{"formula": "CuSe", "sg": "No. 63", "xc": "r2SCAN", "theoretical density [g/cm3]": 6.03, "energy relative to competing phases [meV/atom]": 18, "cohesive energy per atom [eV per atom]": 3.40, "DOS at the Fermi level [per eV per atom]": 0.30, "experimental value": "CuSe (P63/mmc): density 5.99 g/cm³ (298 K), cohesive energy 603 kJ/mol (heats of formation)"}
{"formula": "GaSi3", "sg": "P-3m1", "xc": "r2SCAN", "theoretical density [g/cm3]": 3.14, "energy relative to competing phases [meV/atom]": 71, "cohesive energy per atom [eV per atom]": 4.14, "DOS at the Fermi level [per eV per atom]": 0.15}
{"formula": "KNiF5", "sg": "P212121", "xc": "r2SCAN", "theoretical density [g/cm3]": 3.47, "energy relative to competing phases [meV/atom]": -29, "cohesive energy per atom [eV per atom]": 3.61}
{"formula": "Lu7NbSn16", "sg": "No. 2", "xc": "r2SCAN", "theoretical density [g/cm3]": 9.10, "energy relative to competing phases [meV/atom]": 29, "cohesive energy per atom [eV per atom]": 4.14, "DOS at the Fermi level [per eV per atom]": 0.37}
{"formula": "Sc2TeSe2", "sg": "No. 71", "xc": "r²SCAN+rVV10", "theoretical density [g/cm3]": 4.70, "energy relative to competing phases [meV/atom]": 33, "cohesive energy per atom [eV per atom]": 5.03}
{"formula": "KNaIn2I3Br", "sg": "No. 6", "xc": "HSE06", "theoretical density [g/cm3]": 3.808, "⟨dNN⟩ [angstrom]": 3.229, "a-axis lattice constant [angstrom]": 8.368, "lattice parameter b [angstrom]": 4.851, "cell parameter along the c axis [angstrom]": 8.474, "β angle of the conventional unit cell [°]": 107.5}
{"formula": "MgNiPt2O6", "sg": "No. 146", "xc": "r²SCAN+U", "theoretical density [g/cm3]": 9.03, "energy relative to competing phases [meV/atom]": 23}
{"formula": "YNb3C3", "sg": "C2/m", "xc": "r2SCAN", "theoretical density [g/cm3]": 6.87, "energy relative to competing phases [meV/atom]": 37, "cohesive energy per atom [eV per atom]": 7.21, "DOS at the Fermi level [per eV per atom]": 0.36}
{"formula": "orthorhombic Mo2NiB2", "xc": "r2SCAN", "theoretical density [g/cm3]": 8.85, "energy relative to competing phases [meV/atom]": -24, "cohesive energy per atom [eV per atom]": 6.14, "DOS at the Fermi level [per eV per atom]": 0.35, "experimental value": "density 8.4 g/cm³"}
{"formula": "glassy silicon germanium aluminum oxide (Si0.67Ge0.26Al0.07O1.965)", "xc": "r²SCAN+rVV10", "remark": "a learned potential made the glass", "density (d) [g/cm3]": 2.614, "elastic modulus [GPa]": 60.603, "mean number of nearest neighbours around a cation": 4.000, "average distance between bonded atoms [angstrom]": 1.660, "ΔEf [eV per atom]": -2.645}
{"formula": "Mn2FeAl", "sg": "No. 99", "xc": "r2SCAN", "theoretical density [g/cm3]": 5.96}
{"formula": "InB3N2As2", "sg": "No. 8", "case": "at 3 GPa", "xc": "r2SCAN", "theoretical density [g/cm3]": 5.217, "⟨dNN⟩ [angstrom]": 1.717, "avg. 1NN shell distance (B site) [angstrom]": 1.599}